When Cr1 Ir6 Ta1 in P4/mmm, no. 123 is calculated with OFR2, the conventional cell volume is 113.6 Å³, the number of formula units Z is 1 and the volume per atom is 14.20 Å³.
We ran GFN1-xTB (tight binding) on As1 In4 N1 P2 in P3m1, no. 156 and found that its conventional cell volume (16 atoms) is 391.6 Å³.